Calculated properties

Compound	Symmetry	Functional	Maximum ρλ over the transport axes [×10⁻¹⁶ Ω m²]
SrIr2As2	I4/mmm	r²SCAN	17.4
RhInSn2	Cmcm	r²SCAN	26.0
MgHfPt2	P4/mmm	r²SCAN	10.1
Sb11S18	P1	r2SCAN+rVV10	981